Simulation summary

Li6VO5Cl in F-43m; r2SCAN; cell volume V: 590.7 Å³; number of atoms in the cell: 52; volume per atom: 11.36 Å³
Ti4TaC5 in I4/m; r²SCAN+SOC; volume of the unit cell (Z = 2): 206.8 Å³; volume per atom: 10.34 Å³
TiSiTe2 in Pmm2; rev-vdW-DF2; cell volume: 99.88 Å³; number of atoms in the cell: 4
trirutile magnesium tantalate; PBEsol; unit cell volume (Z = 2): 205.1 Å³; volume per atom: 11.39 Å³
indium oxychloride in P4/nmm; r²SCAN+rVV10; cell volume V: 137.5 Å³; number of atoms in the cell: 6
Ag7CuGe4Se4S8 in P1; r²SCANh; unit cell volume: 550.3 Å³; number of formula units Z: 1; volume per atom: 22.93 Å³
TiFeCoPt in P4mm; PBE; cell volume V (Z = 1): 54.43 Å³; volume per atom: 13.61 Å³
VCrGe2 in Pbam; r2SCAN; unit cell volume: 703.7 Å³; number of formula units Z: 12
Ba2Ca2SbBiS in I4mm; LDA; conventional cell volume (Z = 2): 469.8 Å³; volume per atom: 33.56 Å³
CsKAg2Te2 in P-3m1; HSE06; unit cell volume: 212.1 Å³; number of formula units Z: 1; volume per atom: 35.34 Å³
Cd5Zn(OH)S5Cl in P2_1/m; HSE06+D3; unit cell volume (28 atoms): 597.5 Å³; volume per atom: 21.34 Å³
VMo in Fd-3m; LDA; cell volume (16 atoms): 220.0 Å³
TiPdGe in P4/nmm; rev-vdW-DF2; unit cell volume: 97.60 Å³; number of formula units Z: 2
TiPd3In2 in P-3m1; r2SCAN; conventional cell volume (6 atoms): 100.5 Å³
CaCd5 in P6/mmm; PBEsol; volume of the unit cell (Z = 1): 139.4 Å³; volume per atom: 23.24 Å³
La5AlO9 in P3m1; AM05; cell volume: 226.2 Å³; number of formula units Z: 1